r2SCAN+rVV10 predicts that Li2SiTeO6 (space group R3) has a G of 51 GPa and a modulus of elasticity of 133 GPa.
r2SCAN+rVV10 predicts that C13H21NaO4 (space group P1) has a G of 5.7 GPa, a modulus of elasticity of 14.6 GPa, a ν of 0.29, a volumetric mass density of 1.29 g/cm³, a bulk modulus (K) of 11.1 GPa and an elastic anisotropy (universal index) of 0.93.
r2SCAN meta-GGA predicts that KMgCl2F (space group P4/mmm) has a NN Mg–F separation of 1.93 Å, a NN Mg–Cl separation of 2.56 Å and a NN K–Cl separation of 3.20 Å.
PET-OMAD-S (machine-learned potential) gives BaMg2SbBi (space group P3m1) a lowest optical-branch frequency at the BZ center (negative for an imaginary mode) of 59.09 cm-1, an orientation-averaged phonon thermal conductivity at 300 K of 3.181 W/m·K, a basal-plane (⊥ c) lattice thermal conductivity at T = 300 K of 3.306 W/m·K, a lattice thermal conductivity κ_L along c at 300 K of 2.932 W/m·K and an isotropic average of the lattice thermal conductivity tensor at 300 K in the absence of isotopic disorder of 3.211 W/m·K.
HSE06 hybrid DFT gives HfNiCuIn (space group F-43m) (under biaxial strain of -3% in the (001) plane, other dimensions fixed) a lowest optical-branch frequency at the BZ center (negative for an imaginary mode) of 151.4 cm-1.
r2SCAN meta-GGA gives HfZnIn (space group P63/mmc) a single-crystal elastic constant C11 of 190 GPa, a single-crystal elastic constant C12 of 78.9 GPa, a single-crystal elastic constant C13 of 67.2 GPa, a single-crystal elastic constant C33 of 189 GPa and a single-crystal elastic constant C44 of 81.7 GPa.
r2SCAN meta-GGA predicts that YNi4Si (space group Cmmm) has an enthalpy of formation of -0.59 eV atom⁻¹.
r2SCAN meta-GGA predicts that Co3NiRh4 (space group I4/mmm) has a G of 96.1 GPa, a modulus of elasticity of 252 GPa, a ν of 0.31, a volumetric mass density of 10.6 g/cm³, a bulk modulus (K) of 221 GPa and an elastic anisotropy (universal index) of 1.5.
r2SCAN+D3(BJ) predicts that Cu2Sc2STe3 (space group C2) ((100) in-plane biaxial strain of +0.5%) has an elastic strain energy of 0.346 meV per atom and an average of the two in-plane principal stresses (tension taken as positive) of 0.485 GPa.
SCAN predicts that ScGaN2 (space group R-3m) (remark: doubtful: it includes the strain energy of another functional's geometry) has an enthalpy of formation of -1.16 eV atom⁻¹.
r2SCAN meta-GGA gives VRh6Al (space group P4/mmm) a mean atomic volume of 13.5 Å^3/atom.
r2SCAN meta-GGA predicts that LaCr4Se8 (space group R-3m) has an enthalpy of formation of -1.06 eV atom⁻¹.
r2SCAN meta-GGA predicts that YNp5P6 (space group C2/m) has a modulus of the Np atomic spin moment with SO coupling of 3.37 μ_B and a net spin magnetic moment including spin–orbit interaction of 18.62 μB per formula unit.
r2SCAN meta-GGA gives Y5Ir2Au (space group I4/mcm) an absorption cross section per particle volume (C_abs/V) for a small sphere immersed in water, 400 to 700 nm of 19 μm²/μm³ and an absorption cross section per particle volume (C_abs/V) for a small sphere immersed in water, 700 to 1350 nm of 4.9 μm²/μm³.
r2SCAN+rVV10 predicts that Ta0.67Ge0.24Ba0.09O2.245 glass (remark: a learned potential made the glass) has a harmonic lattice specific heat C_V at 500 K of 0.379 J/g·K and a harmonic lattice specific heat C_V at 600 K of 0.393 J/g·K.
r2SCAN meta-GGA predicts that CaLaCu2Si2 (space group P-3m1) has an absorption cross section per particle volume (C_abs/V) for a small sphere immersed in water, 400 to 700 nm of 24 μm²/μm³ and an absorption cross section per particle volume (C_abs/V) for a small sphere immersed in water, 700 to 1350 nm of 6.4 μm²/μm³.
r2SCAN+rVV10 predicts that Ba2GeAs2 (space group P21/c) has a Ba 5p orbital occupancy per atom of 6.0, a centroid of the occupied Ba 5p PDOS (E_VBM = 0) of -13.36 eV, a Ge 4s orbital occupancy per atom of 1.4, a centroid of the occupied Ge 4s PDOS (E_VBM = 0) of -8.78 eV, a Ge 4p orbital occupancy per atom of 2.8 and an As 4s orbital occupancy per atom of 1.7.
r2SCAN+rVV10 shifted to the HSE06 gap predicts that C22H18CuEr2N2O18 (space group P-1) (remark: 4f levels left out) has a direct-transition absorption onset at α = 1 × 10⁴ cm⁻¹ of 4.70 eV, a calculated optical absorption onset relative to E_g of 0.58 eV, a direct-transition absorption onset at α = 10 × 10⁴ cm⁻¹ of 5.49 eV, an α_direct at λ = 589 nm of 0.00 per μm and an ideal solar conversion efficiency of a 0.5 micron thick PV cell without phonon-assisted absorption of 0.0 %.
r2SCAN+U gives MnCrO3 (space group P-1) (at 600 K) a median mean free path (MFP) of heat-conducting phonons of 27 nm, a median v_g (heat carriers) of 4.0 km s⁻¹ and a median lifetime of the phonons responsible for heat conduction of 5.8 ps.
r2SCAN meta-GGA gives In4P3As (space group P3m1) (uniaxially strained by +0.8% along [0001]) a lowest optical-branch frequency at the BZ center (negative for an imaginary mode) of 40.81 cm-1.
HSE06 hybrid DFT gives Sr2Pt3O9 (space group I23) a calculated single-spin-channel band gap of 3.65 eV.
r2SCAN meta-GGA gives LaRhAuSn2 (space group P4/nmm) a ⟨V_Bader⟩(La) of 23.4 Å3, a ⟨V_Bader⟩(Rh) of 23.2 Å3, a ⟨V_Bader⟩(Au) of 25.0 Å3 and a ⟨V_Bader⟩(Sn) of 21.8 Å3.
HSE06 with spin–orbit coupling gives SrYCuTe2Se (space group Cmcm) an intrinsic a-axis conductivity normalised by the relaxation time τ at 600 K of 0.00010 ×10¹⁸ per Ω m s, an intrinsic a-axis conductivity normalised by the relaxation time τ at 900 K of 0.0072 ×10¹⁸ per Ω m s, a ratio of b-axis electrical conductivity to relaxation time at 600 K without doping of 5.9e-05 ×10¹⁸ per Ω m s, a ratio of b-axis electrical conductivity to relaxation time at 900 K without doping of 0.0042 ×10¹⁸ per Ω m s, an intrinsic c-axis conductivity per unit relaxation time (σ_c/τ) at T = 600 K of 4.1e-05 ×10¹⁸ per Ω m s and an intrinsic c-axis conductivity per unit relaxation time (σ_c/τ) at T = 900 K of 0.0026 ×10¹⁸ per Ω m s.
r2SCAN with spin–orbit coupling predicts that holes in Zr3TiO8 (space group I-42m) has a thermoelectric power at 600 K and a carrier density of 1e+18 cm⁻³ of 813 μV K⁻¹, a thermoelectric power at 600 K and a carrier density of 1e+19 cm⁻³ of 615 μV K⁻¹, a thermoelectric power at 600 K and a carrier density of 1e+20 cm⁻³ of 418 μV K⁻¹ and a thermoelectric power at 600 K and a carrier density of 1e+21 cm⁻³ of 227 μV K⁻¹.
r2SCAN+rVV10 gives V2MoSe2Te4 (space group P3m1) a maximum spin magnetic moment on a single atom of 1.159 μ_B.
r2SCAN with spin–orbit coupling predicts that electrons in chalcopyrite copper gallium sulfide has a maximum S²σ/τ at 300 K of 1.6 ×10¹⁰ W/(m K² s), a maximum S²σ/τ at 600 K of 4.5 ×10¹⁰ W/(m K² s) and a maximum S²σ/τ at 900 K of 8.5 ×10¹⁰ W/(m K² s).
r2SCAN meta-GGA predicts that Sr2EuRuO6 (space group P21/c) has an enthalpy of formation of -2.53 eV atom⁻¹.
r2SCAN meta-GGA gives Sc3PdAuIn3 (space group P-6) an enthalpy of formation of -0.74 eV atom⁻¹.
r2SCAN meta-GGA predicts that tungsten digermanide (space group Pnma) has a √⟨u_a²⟩ of W at 298 K of 0.050 Å, a root-mean-square displacement of tungsten atoms along b at 298 K of 0.049 Å, an rms thermal displacement of W atoms parallel to c at 298 K of 0.046 Å, a √⟨u_a²⟩ of Ge at 298 K of 0.060 Å, a root-mean-square displacement of germanium atoms along b at 298 K of 0.060 Å and an rms thermal displacement of Ge atoms parallel to c at 298 K of 0.061 Å.
r2SCAN+D3(BJ) gives C12H12F4CuN2 (space group P-1) (remark: doubtful) a hole eff. mass (directional harmonic avg.) of 5.827 m_0.
r2SCAN+rVV10 with HSE06 band edges predicts that KErS2(0001) (R-3m)/CaF2(111) (Fm-3m) (remark: 4f levels left out) has a valence-band edge of KErS2 above that of CaF2 of 7.37 eV and a conduction-band edge of KErS2 above that of CaF2 of 1.08 eV.
r2SCAN+rVV10 gives K2Cd(SeCN)4·2H2O (space group C2/c) an electron effective mass for density of states calculations of 0.87 m_0, a 300 K effective density of conduction-band states N_C of 2e+19 per cm³, an energy difference between the first and second conduction bands of 0.13 eV, an effective mass of a hole (m*_h) of 5.7 m_0, a density-of-states mass m_d* for holes of 7.6 m_0 and a N_v at 300 K of 5.2e+20 per cm³.